First-principles data

An O_i center in γ-Y2Si2O7 was studied in r²SCAN with HSE06 band edges, where its ZPL of the conduction-band-to-defect transition (initial charge state 0) equals 3.76 eV and its classical nonradiative multiphonon (NMP) barrier for electron capture in charge state 0 equals 0.00 eV.